yttrium gallium antimonide Y5Ga2Sb2 in Cmce, #64
functional: r2SCAN+rVV10
DOS at the Fermi level (SOC included): 0.35 per eV per atom

C9H10N4O2S in P-1, #2
functional: r2SCAN+rVV10 shifted to the HSE06 gap
static refractive index n(0): 2.07
ε∞: 4.28
n(589 nm): 2.65
zero-frequency electronic birefringence Δn(0): 0.985
Δn at 589 nm: 2.045
threshold energy for direct absorption of 1 per micrometer: 2.13 eV